[MACE-MPA-0 (machine-learned potential)] tetragonal Ir₈CoRu in P4/m, no. 83: volume of the unit cell (10 atoms) = 140.9 Å³
[SevenNet-0+D3(BJ) (machine-learned potential)] orthorhombic barium diiodide in Pnma, no. 62: unit cell volume = 496.5 Å³, number of formula units Z = 4
[rVV10] orthorhombic RbCuZrSe₃ in Cmcm, no. 63: volume of the conventional unit cell = 619.2 Å³, number of formula units Z = 4, volume per atom = 25.80 Å³
[HSE06] orthorhombic CaZn₃O₄ in Pmn2₁, no. 31: unit cell volume (Z = 2) = 209.8 Å³
[PBEsol] orthorhombic La₃Al₂Sn₂ in Immm, no. 71: unit cell volume = 394.4 Å³, number of atoms in the cell = 14
[PET-OMat-S (machine-learned potential)] La6Ni4N6SbP3 in Amm2: unit cell volume (40 atoms) = 654.7 Å³, volume per atom = 16.37 Å³
[AM05] NiAs-type MoN in P63/mmc: cell volume (4 atoms) = 38.95 Å³
[HSE06] Z phase (TaCrN): unit cell volume (Z = 2) = 65.33 Å³, volume per atom = 10.89 Å³
[HISS] trigonal Cr₃Co₄Ge₂ in P3̄m1, no. 164 (remark: doubtful: the cell isn't fully relaxed): cell volume = 119.4 Å³, number of atoms in the cell = 9, volume per atom = 13.27 Å³
[HSE06] triclinic MgAg₂GeSe₄ in P1, no. 1: cell volume V = 416.8 Å³, number of atoms in the cell = 16, volume per atom = 26.05 Å³
[r2SCAN+U+rVV10] monoclinic NaMnBr₄ in C2/c, no. 15: cell volume (Z = 4) = 667.0 Å³
[r²SCAN] tetragonal Mg₄Pt₃Au in P4/mmm, no. 123: unit cell volume = 127.5 Å³, number of atoms in the cell = 8, volume per atom = 15.94 Å³
[r2SCAN+rVV10] tetragonal barium trisulfide in P4̄2₁m, no. 113: cell volume = 196.6 Å³, number of formula units Z = 2
[r2SCAN+D3(BJ)-ATM] cubic Zr₄Au₄AlGa₃ in P4̄3m, no. 215: cell volume = 244.6 Å³, number of formula units Z = 1
[MACE-MPA-0 (machine-learned potential)] tetragonal MnCo₂Al₅ in I4/mmm, no. 139: volume of the conventional unit cell = 208.3 Å³, number of formula units Z = 2
[PBEsol] hexagonal LaAlSi in P6̄m2, no. 187: unit cell volume = 66.78 Å³, number of atoms in the cell = 3, volume per atom = 22.26 Å³
[vdW-DF-cx] orthorhombic SrMgSnSe₄ in Fdd2, no. 43: unit cell volume (Z = 32) = 6335 Å³, volume per atom = 28.28 Å³
[LDA] trigonal SnSiC₂ in P3m1, no. 156: conventional cell volume = 100.9 Å³, number of formula units Z = 2
[r2SCAN+D3(BJ)] orthorhombic LiSbS₂ in Pnma, no. 62: cell volume V = 347.6 Å³, number of atoms in the cell = 16
[PBEsol] triclinic Li₆Cl₂I₃Br in P1, no. 1: unit-cell volume (12 atoms) = 315.1 Å³
[r²SCAN] monoclinic InAlTe₃ in Cc, no. 9: volume of the unit cell (Z = 4) = 706.0 Å³, volume per atom = 35.30 Å³
[MACE-MPA-0 (machine-learned potential)] NbWMo in P3m1: conventional cell volume = 49.76 Å³, number of atoms in the cell = 3
[r²SCAN] cubic CaLaLiIn in P4̄3m, no. 215: cell volume V = 475.6 Å³, number of atoms in the cell = 16, volume per atom = 29.73 Å³
[r²SCAN] orthorhombic Rb₂CdO₂ in Pbcn, no. 60: cell volume V (20 atoms) = 423.8 Å³, volume per atom = 21.19 Å³
[r²SCAN] Sr3W2O8F2 in P-1: cell volume V (Z = 1) = 227.0 Å³
[r2SCAN+U] rhombohedral lead nickelate in R3̄, no. 148: volume of the conventional unit cell (hexagonal axes) = 360.3 Å³, number of formula units Z = 6
[MACE-MPA-0 (machine-learned potential)] In2AlGaO6 in R3: unit cell volume (hexagonal axes) = 335.5 Å³, number of formula units Z = 3
[r²SCAN] tetragonal LaMn₂Al₂C in P4/mmm, no. 123 (remark: doubtful: the run may have ended in a false, metastable or unconverged electronic or spin state): volume of the unit cell (Z = 1) = 92.29 Å³, volume per atom = 15.38 Å³
[PBE] orthorhombic RhCu₃ in Cmmm, no. 65: unit cell volume = 100.8 Å³, number of atoms in the cell = 8, volume per atom = 12.60 Å³
[PBEsol] hexagonal MoPb₂ in P6₂22, no. 180: unit cell volume (9 atoms) = 193.4 Å³
[r2SCAN+rVV10] K2PrBiS4 in P2/m: cell volume V = 218.9 Å³, number of formula units Z = 1, volume per atom = 27.36 Å³
[PBEsol] hexagonal Ta₂Mo₃C₅ in P6̄m2, no. 187: unit-cell volume (Z = 1) = 105.8 Å³